Calculated properties

| compound | method | remark | result |
|---|---|---|---|
| interface of AlSb0.875As0.125 with InAs, strained to InAs (001) | HSE06+SOC | - | band offset CBM(InAs) − CBM(AlAs0.125Sb0.875) -1.355 eV; band offset VBM(AlAs0.125Sb0.875) − VBM(InAs) 0.158 eV; calculated band gap E_g of AlSb0.875As0.125 1.497 eV; calculated band gap E_g of InAs 0.300 eV |
| MgS0.625Te0.375/Hg0.1875Cd0.8125S on InP(001) | HSE06+SOC | - | band offset CBM(Hg0.1875Cd0.8125S) − CBM(MgS0.625Te0.375) -1.624 eV; band offset VBM(MgS0.625Te0.375) − VBM(Hg0.1875Cd0.8125S) 0.619 eV; calculated band gap E_g of MgS0.625Te0.375 2.732 eV; calculated band gap E_g of Hg0.1875Cd0.8125S 1.727 eV |
| interface of AlAs with Al0.4375In0.5625As, strained to AlAs0.9375Sb0.0625 (001) | HSE06+SOC | - | band offset CBM(In0.5625Al0.4375As) − CBM(AlAs) -0.134 eV; band offset VBM(AlAs) − VBM(In0.5625Al0.4375As) -0.459 eV; calculated band gap E_g of AlAs 1.95 eV; calculated band gap E_g of Al0.4375In0.5625As 1.35 eV |
| interface of PbTiO3 with PbTi0.5Sn0.5O3, strained to SrTiO3 (001) | a dielectric-dependent hybrid+SOC | this method failed a lab check: barrier for electrons | band offset CBM(PbSn0.5Ti0.5O3) − CBM(PbTiO3) 0.451 eV |
| interface of Zn0.8125Mg0.1875O with Zn0.9375Mg0.0625O, strained to GaN (10−10) | HSE06+SOC | - | band offset CBM(Mg0.0625Zn0.9375O) − CBM(Mg0.1875Zn0.8125O) -0.150 eV; calculated band gap E_g of Zn0.8125Mg0.1875O 2.85 eV; calculated band gap E_g of Zn0.9375Mg0.0625O 2.61 eV |
| interface of Ga0.375Al0.625Sb with InSb0.125As0.875, strained to GaAs0.125Sb0.875 (001) | HSE06+SOC | - | band offset CBM(InAs0.875Sb0.125) − CBM(Al0.625Ga0.375Sb) -1.315 eV; band offset VBM(Al0.625Ga0.375Sb) − VBM(InAs0.875Sb0.125) 0.227 eV; calculated band gap E_g of Ga0.375Al0.625Sb 1.225 eV; calculated band gap E_g of InSb0.125As0.875 0.137 eV |
| interface of Ge0.25Si0.75 with Ge0.40625Si0.59375, strained to Si (001) | HSE06+SOC | - | band offset CBM(Si0.59375Ge0.40625) − CBM(Si0.75Ge0.25) 0.060 eV; band offset VBM(Si0.75Ge0.25) − VBM(Si0.59375Ge0.40625) -0.164 eV; calculated band gap E_g of Ge0.25Si0.75 0.935 eV; calculated band gap E_g of Ge0.40625Si0.59375 0.831 eV |
| interface of β-Ga1.25Al0.75O3 with β-Ga1.75In0.25O3, strained to β-Ga2O3 (−201) | a dielectric-dependent hybrid+SOC | - | band offset CBM(β-Ga1.75In0.25O3) − CBM(β-Ga1.25Al0.75O3) -0.618 eV; calculated band gap E_g of β-Ga1.25Al0.75O3 5.731 eV; calculated band gap E_g of β-Ga1.75In0.25O3 4.871 eV |